crystal & symmetry & theory & 400–700 nm absorption cross section per volume of a sphere in water in the small-particle limit [μm²/μm³] & 700–1350 nm absorption cross section per volume of a sphere in water in the small-particle limit [μm²/μm³] \\
\hline
LaScTe2 & R-3m, #166 & r2SCAN+rVV10 & 17 & 22 \\